## Mg3TeSe2 in Imm2, #44
r2SCAN+rVV10 results
total magnetic moment per formula unit: 0.00 μ_B

## BiSnF5 in P21, #4
r2SCAN+rVV10 results
total magnetic moment per formula unit: 0.00 μ_B

## Ba2PtNiSb2 in P-6m2, #187
PBEsol+SOC results
total magnetic moment per formula unit: 0.26 μ_B

## Sc10Zr5Ru10Ag9Ga in I4, #79
PBEsol results
total magnetic moment per formula unit: 0.00 μ_B

## Sc3Rh4In in Im-3m, #229
r2SCAN results
total magnetic moment per formula unit: 0.00 μ_B

## MnCrI4 in C2/m, #12
r2SCAN+U+rVV10 results
total magnetic moment per formula unit: 1.00 μ_B

## EuCO2Cl in C2/m
r2SCAN results
total magnetic moment per formula unit: 7.0 μ_B

## Mg13InTe7Se7 in R3, #146
HSEsol results
total magnetic moment per formula unit: 0.00 μ_B

## CeNi2Al3 in P6/mmm, #191
vdW-DF3-opt2 results
total magnetic moment per formula unit: 0.00 μ_B

## Fe5PtPdNi3 in Amm2
r2SCAN results
remark: another spin order may be lower
total magnetic moment per formula unit: 17.54 μ_B

## Sr2Au3Bi in Fmmm, #69
r2SCAN+rVV10 results
total magnetic moment per formula unit: 0.00 μ_B

## AgInAl4Te8 in C2, #5
r2SCAN results
total magnetic moment per formula unit: 0.00 μ_B

## Cu2CrI6 in R3, #146
LDA results
remark: another spin order may be lower
total magnetic moment per formula unit: 2.58 μ_B

## CuZn2PS in P42/nmc, #137
r2SCAN results
total magnetic moment per formula unit: 0.00 μ_B

## BaSrUCoO6 in F-43m
r2SCAN results
remark: another spin order may be lower
total magnetic moment per formula unit: 3.0 μ_B

## ScZr2Si2 in P4/mbm
r2SCAN results
remark: the magnetic order is undecided
total magnetic moment per formula unit: 0.82 μ_B

## Ca2CrSbO6 in C2/m, #12
HISS results
remark: another spin order may be lower
total magnetic moment per formula unit: 3.0 μ_B

## ScTa3C4 in Pm-3m
r2SCAN results
total magnetic moment per formula unit: 0.00 μ_B

## TlHgCl2 in I4/mmm, #139
r2SCAN+rVV10 results
total magnetic moment per formula unit: 0.00 μ_B

## BaSb2B2O7 in R32, #155
r2SCAN+rVV10 results
total magnetic moment per formula unit: 0.00 μ_B

## layered hexagonal MgMoN2
HSE06 results
total magnetic moment per formula unit: 0.00 μ_B

## CsNa2AuO2 in Pnnm
r2SCAN results
total magnetic moment per formula unit: 0.00 μ_B

## Li2Al2Si3O10 in P3121
r2SCAN results
total magnetic moment per formula unit: 0.00 μ_B

## MgMnMo2O8 in P2, #3
r2SCAN results
remark: another spin order may be lower
total magnetic moment per formula unit: 5.00 μ_B